{"compound": "chromium dioxide", "space_group": "Pnma", "method": "r²SCAN", "conventional cell volume [Å³]": 124.0, "number of atoms in the cell": 12}
{"compound": "Hf2CuGe", "space_group": "P4/mmm", "method": "HSE06", "unit cell volume (4 atoms) [Å³]": 70.03, "volume per atom [Å³]": 17.51}
{"compound": "CoPd2Ni3", "space_group": "Amm2", "method": "EAM (force field)", "volume of the unit cell (12 atoms) [Å³]": 149.1}
{"compound": "In2PoS2", "space_group": "I41md", "method": "r2SCAN+rVV10", "unit-cell volume (20 atoms) [Å³]": 623.8}
{"compound": "AgZn2InSe4", "space_group": "Pmn21", "method": "r2SCAN+rVV10", "unit cell volume [Å³]": 398.1, "number of formula units Z": 2}
{"compound": "Sr2SiGeH12", "space_group": "R-3m", "method": "PBEsol+D3", "unit cell volume (hexagonal axes) [Å³]": 457.3, "number of formula units Z": 3}
{"compound": "Ta2Pd", "space_group": "P4/nmm", "method": "optB88-vdW", "unit cell volume [Å³]": 102.8, "number of atoms in the cell": 6, "volume per atom [Å³]": 17.14}
{"compound": "Y3Au2Zn", "space_group": "P4/mmm", "method": "PET-OMAD-S (machine-learned potential)", "volume of the conventional unit cell [Å³]": 133.2, "number of atoms in the cell": 6}
{"compound": "BaSrMgMoO6", "space_group": "F-43m", "method": "r2SCAN+SOC", "unit-cell volume [Å³]": 512.4, "number of atoms in the cell": 40}
{"compound": "Sr2WTiO6", "space_group": "C2/m", "method": "PBEsol", "unit cell volume (Z = 2) [Å³]": 242.7}
{"compound": "PbHg3S2Se2", "space_group": "Fmm2", "method": "PET-OMat-S (machine-learned potential)", "conventional cell volume [Å³]": 991.2, "number of atoms in the cell": 32, "volume per atom [Å³]": 30.97}
{"compound": "VMoGeSi3", "space_group": "Amm2", "method": "r²SCAN", "unit cell volume [Å³]": 161.4, "number of formula units Z": 2}